Simulation summary

BaInGa₂Sn in Imm2, #44, tin-119 Mössbauer spectra / r2SCAN / δ(Sn) relative to CaSnO₃ or SnO₂: 1.96 mm/s / Sn quadrupole splitting: -0.18 mm/s / V_zz(Sn): 1.96 ×10²¹ V/m² / asymmetry parameter of the electric field gradient at Sn: 0.87
TlCrO4 in Pnma / r2SCAN shifted to the HSE06 gap / direct absorption onset at α = 1 μm⁻¹: 3.12 eV / theoretical absorption onset relative to the band gap: 0.09 eV / direct absorption onset at α = 10 μm⁻¹: 3.48 eV / α_dir(589 nm): 0.00 per μm / ideal PCE at 0.5 μm absorber thickness (direct transitions only): 3.1 %
Cs₂Ni₃Se₄ in Fmmm, #69, electron transport / r2SCAN+SOC (remark: The undoped crystal's own electrons and holes change the coefficient by 10 μV/K or more up to 10¹⁸ per cm³ at 600 K and up to 10¹⁹ at 900 K, and the second set's often at heavier doping and lower temperature too. Those values hang on the gap, and on giving electrons and holes the same relaxation time. r2SCAN usually makes a gap too narrow. HSE06 gives these bands a gap of 1.93 eV) / (S²σ/τ)_max at T = 300 K: 26 ×10¹⁰ W/(m K² s) / (S²σ/τ)_max at T = 600 K: 40 ×10¹⁰ W/(m K² s) / (S²σ/τ)_max at T = 900 K: 43 ×10¹⁰ W/(m K² s)
K3ClI2 in P-3m1 / TM / effective mass of electrons: 0.39 m_0
ferroelectric orthorhombic zirconium(IV) oxide, nickel interstitial / r2SCAN with HSE06 band edges (remark: further charges may be stable) / zero-phonon line energy E_ZPL for capture of an electron by the defect with charge +2: 3.01 eV / relaxation energy for electron capture in charge state +2: 1.11 eV / emission maximum assuming radiative electron capture by a center of charge +2: 1.90 eV / emission linewidth at 300 K for electron capture by the +2 charge state: 0.67 eV
CuAgNi₂Al₂ in Amm2, #38 / HSE06 / theoretical E_gap: 0.0 eV
CsLaW₂O₈ (cesium lanthanum double tungstate) in P4/nnc, #126 / HSE06 / theoretical smallest direct band-gap energy E_g,dir: 6.13 eV / calculated density: 6.02 g/cm³ / energy relative to competing phases: -28 meV per atom
GeS (germanium(II) sulfide) in Cmcm, #63 / HISS+SOC / theoretical E_gap: 0.8 eV [experimental value: GeS (orthorhombic, Pnma): band gap 1.8 eV]